Computed values

r²SCAN+rVV10 with HSE06 band edges run on As2Te3(100) grown on K2Te(111) finished: valence band offset Ev(film) − Ev(substrate) = -0.0180 eV, conduction band offset Ec(film) − Ec(substrate) = -2.13 eV
r²SCAN+rVV10 with HSE06 band edges run on ZnO(10-10) grown on triclinic HfZrO4(101) [baddeleyite (-101)] finished: valence band offset Ev(film) − Ev(substrate) = 0.27 eV, conduction band offset Ec(film) − Ec(substrate) = -2.58 eV
HSE06 run on I-42d CuAlSe2(110) on P-4m2 AlGaAs2(112) [zincblende (110)], fit 3 (remark: not checked against measurements) finished: valence band offset Ev(film) − Ev(substrate) = -0.39 eV, conduction band offset Ec(film) − Ec(substrate) = 0.15 eV
r²SCAN+rVV10 with HSE06 band edges run on ZnSe(110) grown on RuAl2(001), coincidence cell 2 finished: valence band offset Ev(film) − Ev(substrate) = -1.73 eV, conduction band offset Ec(film) − Ec(substrate) = 0.0163 eV
r²SCAN+rVV10 with HSE06 band edges run on AgYTe2(001) grown on Ba2ZnBi2(010) finished: valence band offset Ev(film) − Ev(substrate) = -1.40 eV, conduction band offset Ec(film) − Ec(substrate) = 0.00 eV
r²SCAN+rVV10 run on AlP(100) grown on cubic ZnS(100), coincidence cell 2 finished: valence band offset Ev(film) − Ev(substrate) = 0.13 eV
r²SCAN+rVV10 with HSE06 band edges run on CsAu(110) grown on Ba2ZnN2(110) finished: valence band offset Ev(film) − Ev(substrate) = -0.31 eV, conduction band offset Ec(film) − Ec(substrate) = -0.43 eV
r²SCAN+rVV10 with HSE06 band edges run on NaCl(100) grown on CaIn2P2(10-12) finished: valence band offset Ev(film) − Ev(substrate) = -4.42 eV, conduction band offset Ec(film) − Ec(substrate) = 1.12 eV